Computed values

* Mn3In2Cl8 (No. 12): r²SCAN+rVV10 Wulff shape elongation 1.07, equilibrium crystal shape (ECS) flatness 2.24, surface area fraction of the dominant form on the equilibrium crystal shape 49 %, average surface energy of the equilibrium crystal shape 0.20 J m-2, 5 nm particle formation energy -1.400 eV atom⁻¹, degree of sphericity of the equilibrium crystal habit 0.81
* Pa3Rh3Sb4 (No. 220): r²SCAN ε_∞ 30.60, min. optical phonon freq. (Γ point) 71 1/cm, highest Γ-point phonon frequency including LO–TO splitting 213 1/cm